DFT results

According to r²SCAN+rVV10 with HSE06 band edges, 1L-LaOI/1L-WSe2 (remark: this method failed a lab check: barrier for holes) has a valence band offset ΔEv (positive if lower in LaOI) of 1.76 eV.

According to PBEsol, HgN2 (C2/m) has a CBM effective mass of 0.16 m₀.

According to r2SCAN, the (10-10) surface of YSF (P63/mmc) has a specific surface energy of 0.69 J/m^2.

According to HSE06 + SOC, hole carriers in ordered Mg0.5Zn0.5S (R3m) has a largest ratio of power factor to scattering time at room temperature of 17 ×10¹⁰ W/(m K² s), a largest ratio of power factor to scattering time at 600 K of 48 ×10¹⁰ W/(m K² s) and a largest ratio of power factor to scattering time at 900 K of 78 ×10¹⁰ W/(m K² s).